| crystal | space group | method | net magnetic moment μ [Bohr magnetons per atom] |
|---|---|---|---|
| TiTaMnRh | P4mm | r²SCAN | 0.0 |
| Tl2PbTe2 | R-3m | HSE06+D3 | 0.0 |